DFT results

## C₄H₁₂O₃P₂ [C2/c, no. 15]
r²SCAN+rVV10 results
compression modulus: 12 GPa

## ordered V₂W₂.₅Mo₀.₅ [P4/mmm, no. 123]
DFT-r2SCAN results
C_abs/V of a small sphere in water (400–700 nm): 11 μm²/μm³
C_abs/V of a small sphere in water (700–1350 nm): 4.3 μm²/μm³

## LiCa₂SiN₃ [P2₁/c, no. 14]
DFT-r2SCAN results
number of electrons in occupied 3p states per Si atom: 1.1
normalized first moment of the occupied Si 3p projected density of states about the VBM: -3.60 eV
number of electrons in occupied 2p states per N atom: 4.7
normalized first moment of the occupied N 2p projected density of states about the VBM: -1.92 eV

## CaSb₂F₁₂ [C2, no. 5]
r²SCAN+rVV10 and r²SCAN results
remark: signs depend on the cell's orientation
piezoelectric modulus e34: -0.02 C/m²
piezoelectric modulus e36: 0.01 C/m²

## TiPtAl₂ [P4/mmm, no. 123]
TPSS results
atomic volume: 15 Å3/atom

## Sc₃RhIn₂Al₃ [P6̄2m, no. 189]
DFT-r2SCAN results
magnitude of the Al quadrupole coupling constant: 7.07 MHz
highest ν_NQR(Al): 2.11 MHz

## silver(III) oxide [Fdd2, no. 43]
DFT-HSE06 results
calculated bandgap: 1.8 eV

## ordered Rb₀.₅K₀.₅SnBi [P3m1, no. 156]
r²SCAN+rVV10 results
electron DOS mass mde: 0.24 mₑ
effective conduction band density of states (300 K): 2.9e+18 cm⁻³
energy offset of the second conduction band from the first: 0.41 eV
hole mass: 0.20 mₑ
m*_DOS,h: 0.68 mₑ
effective density of states in the valence band at 300 K: 1.4e+19 cm⁻³

## BaLaNiBiO₆ [Cm, no. 8], P at the Bi position, 1 of 4 replaced
DFT-HSE06 results
calculated widest band gap in the vicinity of the Fermi level: 1.496 eV
calculated highest occupied to lowest unoccupied eigenvalue gap: 1.496 eV
net μ_spin per cell: 8 Bohr magnetons
largest local magnetic moment (spin contribution): 1.731 Bohr magnetons

## LaY3Co8 [R3m]
r²SCAN with spin–orbit coupling results
spin magnetization: 0.49 T

## BaMg3SiN4 [I41/a]
DFT-r2SCAN results
average atomic basin volume of barium from Bader analysis: 22.1 Å³
average atomic basin volume of magnesium from Bader analysis: 5.3 Å³
average atomic basin volume of silicon from Bader analysis: 3.6 Å³
average atomic basin volume of nitrogen from Bader analysis: 18.9 Å³

## ScIn₃S₆ [P2₁/m, no. 11]
DFT-r2SCAN results
energy above the hull (EAH): 85 meV atom⁻¹
energy of cohesion: 3.93 eV per atom
density: 4.60 g/cc

## SrPd(SO4)2 [R-3]
DFT-r2SCAN results
Curie–Weiss temperature: -6.0 K

## Ruddlesden-Popper barium orthostannate, vacant O site, Wyck. 4e, frac. coords [0, 0, 0.16]
DFT-HSE06 results
remark: further charges may be stable
transition level ε(+2/+1) measured from the VBM: 2.61 eV
transition level ε(+2/+1) measured down from the CBM: 1.76 eV
transition level ε(+1/0) measured from the VBM: 2.79 eV
transition level ε(+1/0) measured down from the CBM: 1.58 eV

## BaRh₂AsP [I4mm, no. 107]
PET-OMAD-S (machine-learned potential) results
remark: without LO-TO splitting
highest Γ-point phonon frequency: 332 cm-1

## rocksalt barium sulfide, ε_biax = +0.8% in the (111) plane
DFT-PBEsol results
lowest zone-center optical phonon frequency (negative if imaginary): 142.4 cm-1
relative permittivity εr (electronic contribution, averaged over directions): 4.982
static refractive index n(0) averaged over directions: 2.232
extraordinary minus ordinary refractive index: -0.007
lab value: unstrained BaS (B1, rock salt, Fm-3m): refractive index 2.155 (at 589 nm); unstrained BaS (rock-salt, Fm-3m): electronic permittivity 4.5

## ZrPdCuAl [F-43m]
DFT-r2SCAN results
bare conduction-electron plasma energy Ep: 3.84 eV
lowest plasmon energy: 14.74 eV
interband threshold energy Eib: 0.42 eV
−ε′/ε″ (633 nm): 0.08
solar absorptance αs (opaque): 49 %
daylight transmittance of a 10 nm film: 36 %

## CaCuO₂ [Cmcm, no. 63], 600 K
DFT-r2SCAN results
median group speed of heat-carrying modes in the direction of poorest heat conduction: 2.3 km/s
median relaxation time τ of the heat carriers in the most thermally resistive direction: 1.6 ps

## Ti₂TaCo [Ama2, no. 40]
SevenNet-0 (machine-learned potential) results
remark: without LO-TO splitting
highest Γ-point phonon frequency: 236 cm-1

## NbI₂Br₂Cl [P1̄, no. 2]
r²SCAN+rVV10 results
calculated bandgap: 1.3 eV

## LaTaSi₃ [P6₃/mmc, no. 194]
DFT-r2SCAN results
Fermi-level density of states g(EF) in the presence of SOC: 0.47 per eV per atom
cohesive energy per atom with spin-orbit coupling (SOC): 5.70 eV per atom

## ZnVSiO₅ [P1̄, no. 2]
r²SCAN+U results
magnetic ordering (Curie) temperature: 22 K
MFA critical temperature Tc: 57 K
Curie–Weiss temperature: 57 K
magnon bandwidth: 58 meV
quadratic spin-wave dispersion coefficient: 30 meV Å²
exchange stiffness A: 0.14 pJ/m

## Zr3Fe4Ge4 [Immm]
DFT-r2SCAN results
atomic volume: 16 Å3/atom

## Fe₆IrGa [R3̄m, no. 166]
DFT-r2SCAN results
atomic volume: 13 Å3/atom

## ordered Ge₀.₅Sn₀.₅S₀.₅Te₀.₅ [R3m, no. 160]
DFT-r2SCAN results
density: 5.434 g/cc
average nearest-neighbor distance: 2.772 angstrom
a-axis length: 4.136 angstrom
unit-cell parameter c: 43.45 angstrom
mean distance d_avg of the 6 nearest atoms from the Ge site: 2.998 angstrom

## CaAg₂As₂ [I4/mmm, no. 139]
DFT-r2SCAN results
product of resistivity and electron mean free path along the least favourable axis: 24.5 ×10⁻¹⁶ Ω m²

## Ba₂OTe [P4/nmm, no. 129]
r²SCAN+rVV10 results
Ba RMS displacement per axis at 298 K: 0.113 angstrom
O RMS displacement per axis at 298 K: 0.112 angstrom
Te RMS displacement per axis at 298 K: 0.118 angstrom

## Rb₂AcSbTe₄ [P2/m, no. 10]
r²SCAN+rVV10 results
normalized first moment of the occupied Sb 5s projected density of states about the VBM: -8.07 eV
number of electrons in occupied 5p states per Sb atom: 2.5
number of electrons in occupied 5s states per Te atom: 1.8
normalized first moment of the occupied Te 5s projected density of states about the VBM: -9.80 eV
number of electrons in occupied 5p states per Te atom: 4.7
normalized first moment of the occupied Te 5p projected density of states about the VBM: -1.22 eV

## InGaAlN₃ [Cm, no. 8]
DFT-r2SCAN results
lowest zone-center optical phonon frequency (negative if imaginary): 139.8 cm-1
lattice thermal conductivity at 300 K, averaged over x, y and z: 72.79 W/mK
lattice thermal conductivity (κxx + κyy + κzz)/3 at 300 K with one isotope per element: 74.60 W/mK

## Nb₂CuSn [P4/mmm, no. 123]
LAK results
remark: doubtful
mean Fermi velocity ⟨vF⟩: 5.063 10⁵ m/s

## Mg₅In₄Sn₂ [Pbam, no. 55]
DFT-r2SCAN results
N(EF): 0.38 per eV per atom

## Ni₂CuAl [I4/mmm, no. 139]
DFT-r2SCAN results
ab-plane ρ × λ: 14.21 10⁻¹⁶ Ω m²
ρλ figure of merit for c-axis transport: 6.038 10⁻¹⁶ Ω m²
relative total energy (P4/mmm phase taken as zero): 6.70 meV atom⁻¹